DFT results

Formula & Symmetry & System & Functional & Adsorption energy of whole H2 in r2SCAN [eV] \\
\hline
triclinic Y$_{6}$Mg$_{3}$O$_{2}$N$_{2}$H$_{2}$Se$_{6}$(1$\bar{2}$2) surface & #2 & - & DFT-r2SCAN & -0.15 \\
ZrZnGa22As24 & P1 & (1-13) surface & DFT-r2SCAN & -0.33 \\